Computed values

formula; space group; method; cell volume (Z = 2) [Å³]; volume per atom [Å³]
CaGeP; No. 129; r2SCAN; 136.9; 22.82